orthorhombic Bi2 Ca1 Nb1 O8 (space group Cmmm, orthorhombic) by r²SCAN -> reflectance (450 nm) 23 %, reflectance (550 nm) 20 %, reflectance (633 nm) 16 %, reflectance (650 nm) 15 %
monoclinic Ga1 Hf1 Rb1 Se3 (space group P2_1/m, monoclinic) by HSE06 -> calculated band gap 0.49 eV